We ran r2SCAN+rVV10 on cubic ZrC(100)/hexagonal CaP(10$\bar{1}$0) (remark: this method failed a lab check: work of separation) and found that its work of separation is 1.27 J m⁻². We ran HSE06+D3 on a sheet of PbZnSeTe (two layers, parallel, Se over Zn) and found that its computed energy gap is 1.52 eV. We ran r²SCAN on MoPt$_9$In$_2$ (P4/mmm) and found that its K$_0$ is 234 GPa. When ordered Hf$_{0.5}$Zr$_{0.5}$Co (Cmcm) is calculated with r²SCAN, the average Bader volume of Hf is 14.4 Å^3, the average Bader volume of Zr is 14.1 Å^3 and the average Bader volume of Co is 18.2 Å^3.